Simulation summary

We ran DFT-r2SCAN on Ni2CrB4 (space group No. 71) and found that its closest B–B contact distance is 1.72 Å, its d_NN(Ni–B) is 2.08 Å and its d_NN(Cr–B) is 2.27 Å.
We ran DFT-r2SCAN on Ti6Bi2As (space group P-62m) and found that its d_NN(Ti–As) is 2.53 Å and its d_NN(Ti–Bi) is 2.83 Å.
We ran DFT-r2SCAN on Er3HoLi4S8 (space group No. 166) and found that its d_NN(Er–S) is 2.70 Å, its d_NN(Ho–S) is 2.71 Å and its d_NN(Li–S) is 2.71 Å.
We ran DFT-r2SCAN on Au4Rb10O3 (space group No. 139) and found that its d_NN(Rb–O) is 2.64 Å and its d_NN(Rb–Au) is 3.53 Å.
When CuRb2I2Cl2 (space group No. 64) is calculated with r2SCAN+U+rVV10, the d_NN(Cu–Cl) is 2.25 Å, the d_NN(Cu–I) is 2.74 Å and the d_NN(Rb–Cl) is 3.37 Å.
We ran DFT-r2SCAN on YSn3S6 (space group P21/m) and found that its d_NN(Sn–S) is 2.47 Å and its d_NN(Y–S) is 2.79 Å.
We ran DFT-r2SCAN on Mn5SiB2 (space group No. 140) and found that its closest B–B contact distance is 1.87 Å, its d_NN(Mn–B) is 2.16 Å and its d_NN(Mn–Si) is 2.39 Å.
We ran r2SCAN+rVV10 on C10H17N3O5S (space group No. 4) and found that its d_NN(C–S) is 1.71 Å.
When LiNaCsP (space group No. 160) is calculated with r2SCAN+rVV10, the d_NN(Li–P) is 2.67 Å, the d_NN(Na–Li) is 2.82 Å and the d_NN(Cs–Na) is 3.47 Å.
We ran DFT-r2SCAN on Al4Zn3Ba2Si (space group No. 115) and found that its d_NN(Al–Si) is 2.63 Å, its d_NN(Zn–Al) is 2.63 Å and its d_NN(Ba–Al) is 3.42 Å.
We ran r2SCAN+rVV10 on Nb2CuSe4 (space group No. 156) and found that its d_NN(Cu–Se) is 2.30 Å and its d_NN(Nb–Se) is 2.59 Å.
When AgPd5 (space group No. 65) is calculated with DFT-r2SCAN, the closest Pd–Pd contact distance is 2.76 Å and the d_NN(Pd–Ag) is 2.78 Å.